Computed values

Calculations on BaPdRuSiGe (space group C222) ((1+1) SL) with rMS-RPBEl yield a DOS within ~0.4 eV of EF of 0.347 states/eV per atom.
With GGA-PBEsol, we obtain for Sr₂Ir₃Rh (space group R-3m) a DOS within ~0.4 eV of EF of 1.018 states/eV per atom.
Calculations on a neutral In-on-Sc antisite defect in Sc₃FeIn₃Ge₂ (space group P31m) (27-atom supercell) with LDA yield a DOS within ~0.4 eV of EF of 0.544 states/eV per atom.
With r2SCAN+rVV10, we obtain for LaAl3Ge2 (space group P63/mmc) a DOS within ~0.4 eV of EF of 0.379 states/eV per atom.
Calculations on geversite (PtSb₂) (under biaxial strain of -2.25% in the (001) plane) with LAK yield a DOS within ~0.4 eV of EF of 0.104 states/eV per atom.
Calculations on a neutral Ni vacancy (next to 2 Co, 4 Fe and 6 Ni) in Fe3Co2Pt3Ni4 (space group Pm) (24-atom cell) with GGA-PBEsol yield a DOS within ~0.4 eV of EF of 0.896 states/eV per atom, a spin polarization near EF of -44.51 %, a total spin moment ms of the cell of 30.32 Bohr magnetons and a maximum local spin moment of 2.994 Bohr magnetons.
Calculations on a Mg-on-vanadium substitution in CV₂ (space group P-3m1) (1 of 18 replaced) with r²SCAN (remark: doubtful: the average over energy may be far from the value at the Fermi level itself, and can even change the other way) yield a DOS within ~0.4 eV of EF of 0.567 states/eV per atom.
With HSE, we obtain for Al substituting for Zn in La6ZnBi2 (space group P-62m) (16.7% Al) (remark: doubtful: the cells may differ in a second way, such as a distortion that only some of them made, so their differences needn't come from the stated change) a DOS within ~0.4 eV of EF of 0.931 states/eV per atom.
With r2SCAN+D3(BJ), we obtain for GaBiSe2Te (space group P3m1) a DOS within ~0.4 eV of EF of 0.080 states/eV per atom.
Calculations on SrAgZnSi2 (space group I-4m2) with v2-sregTM yield a DOS within ~0.4 eV of EF of 0.230 states/eV per atom.
Calculations on Hf3Si (space group I4/mmm) with GGA-PBEsol yield a DOS within ~0.4 eV of EF of 0.853 states/eV per atom.
With HSE12s, we obtain for a Zn-on-Ga substitution in Ba₅InGa₂ (space group Fmmm) (1 of 8 replaced) a DOS within ~0.4 eV of EF of 0.974 states/eV per atom.
Calculations on Fe₂TlTe₃ (space group Cmcm) (moments aligned in the same direction) with AM05 yield a DOS within ~0.4 eV of EF of 0.808 states/eV per atom, a spin polarization near EF of -6.40 % and a maximum local spin moment of 1.733 Bohr magnetons.
Calculations on a neutral S-on-As antisite defect in gersdorffite-P213 (NiAsS) (24-atom supercell) with LDA yield a DOS within ~0.4 eV of EF of 0.534 states/eV per atom.
With rev-vdW-DF2, we obtain for CdO (space group Fm-3m) a DOS within ~0.4 eV of EF of 0.306 states/eV per atom.
With HSEsol+SOC, we obtain for LaCu₃O₄ (space group Pm-3n) (at 4 GPa) a DOS within ~0.4 eV of EF of 0.298 states/eV per atom.